First-principles data

Crystal	Symmetry	Method	C44 [GPa]	Largest on-site spin moment [Bohr magnetons]	Isotropic Poisson ratio (VRH)	Polycrystalline longitudinal elastic wave velocity vl [km/s]	Transverse acoustic velocity vT in polycrystalline form [km/s]	Debye temperature from elastic constants [K]
cubic NiCo2	Fd-3m, #227	DFT-PBEsol	93.03	1.713	0.329	5.936	2.996	449.7